DFT results

| Formula | Symmetry | Theory | ΔE_hull [meV/atom] | Energy of cohesion [eV/atom] | N(EF) [per eV per atom] | Band value of the electronic specific heat coefficient [mJ/(mol K²)] | Mass density [g/cm^3] | Formation energy E_f calculated with spin–orbit coupling (SOC) [eV/atom] |
|---|---|---|---|---|---|---|---|---|
| tetragonal Sc4Mg3Au | P4/mmm | r2SCAN | 38 | 3.34 | 0.68 | 12.80 | 4.23 | -0.263 |